| compound | space group | case | theory | result |
|---|---|---|---|---|
| Cr1 O8 Rb1 S2 | P-3 | temp. 300 K | r2SCAN+U | median phonon group velocity (heat-carrying modes, κ<sub>max</sub> direction) 2.4 km s⁻¹ |
| F7 K3 Ni2 | I4/mmm | temp. 300 K | r2SCAN+U | median v<sub>g</sub> of heat-carrying phonons along the direction of lowest κ 2.1 km s⁻¹; median lifetime of the phonons responsible for heat conduction along the hardest heat-flow direction 8.9 ps |
| Co3 Mg2 O8 | P6<sub>3</sub>mc | temp. 600 K | r2SCAN+U | median v<sub>g</sub> of heat-carrying phonons along the direction of lowest κ 2.7 km s⁻¹; median lifetime of the phonons responsible for heat conduction along the hardest heat-flow direction 8.1 ps |
| BaRhAsO6 | P312 | at 600 K | r2SCAN | median phonon group velocity (heat-carrying modes, κ<sub>max</sub> direction) 2.1 km s⁻¹; median lifetime of the phonons responsible for heat conduction along the easiest heat-flow direction 4.0 ps |
| Fe1 Mn1 O1 Te1 | P2<sub>1</sub>/m | temp. 300 K | r2SCAN | median phonon group velocity (heat-carrying modes, κ<sub>max</sub> direction) 1.6 km s⁻¹; median lifetime of the phonons responsible for heat conduction along the easiest heat-flow direction 6.1 ps |
| Mn2 O6 Zn1 | P-31m | temp. 300 K | r2SCAN+U | median phonon group velocity (heat-carrying modes, κ<sub>max</sub> direction) 2.8 km s⁻¹; median lifetime of the phonons responsible for heat conduction along the easiest heat-flow direction 5.6 ps |
| K1 O4 Re1 | I4<sub>1</sub>/a | temp. 300 K | r2SCAN | v<sub>median</sub> of heat-carrying phonons 1.6 km s⁻¹; median relaxation time of heat-carrying phonons 5.8 ps |
| Fr2CaH4 | I4/mmm | at 300 K | r2SCAN | median v<sub>g</sub> of heat-carrying phonons along the direction of lowest κ 0.79 km s⁻¹; median lifetime of the phonons responsible for heat conduction along the hardest heat-flow direction 40 ps |
| Mn1 Se4 Ta2 | C2/m | temp. 600 K | r2SCAN | median phonon group velocity (heat-carrying modes, κ<sub>max</sub> direction) 1.5 km s⁻¹; median lifetime of the phonons responsible for heat conduction along the easiest heat-flow direction 3.9 ps |
| InS | Pnnm | at 300 K | r2SCAN | median v<sub>g</sub> of heat-carrying phonons along the direction of lowest κ 1.3 km s⁻¹; median lifetime of the phonons responsible for heat conduction along the hardest heat-flow direction 42 ps |
| Mg2Al2Te2Se3 | P-3m1 | at 300 K | r2SCAN+rVV10 | median v<sub>g</sub> of heat-carrying phonons along the direction of lowest κ 1.1 km s⁻¹; median lifetime of the phonons responsible for heat conduction along the hardest heat-flow direction 51 ps |
| La1 O19 Ta7 | P-6c2 | temp. 300 K | r2SCAN | v<sub>median</sub> of heat-carrying phonons 2.9 km s⁻¹ |
| Cu1 S1 Sc1 Se2 Sr1 | Cmcm | temp. 600 K | r2SCAN | median phonon group velocity (heat-carrying modes, κ<sub>max</sub> direction) 1.9 km s⁻¹; median lifetime of the phonons responsible for heat conduction along the easiest heat-flow direction 3.2 ps |
| KCr5S8 | C2/m | at 600 K | r2SCAN | median v<sub>g</sub> of heat-carrying phonons along the direction of lowest κ 2.0 km s⁻¹; median lifetime of the phonons responsible for heat conduction along the hardest heat-flow direction 6.6 ps |
| Hf1 S3 | P2<sub>1</sub>/m | temp. 300 K | r2SCAN+rVV10 | median v<sub>g</sub> of heat-carrying phonons along the direction of lowest κ 1.6 km s⁻¹; median lifetime of the phonons responsible for heat conduction along the hardest heat-flow direction 94 ps |
| MgMnSiO<sub>4</sub> olivine | - | temp. 300 K | r2SCAN+U | median phonon group velocity (heat-carrying modes, κ<sub>max</sub> direction) 2.9 km s⁻¹; median lifetime of the phonons responsible for heat conduction along the easiest heat-flow direction 5.8 ps |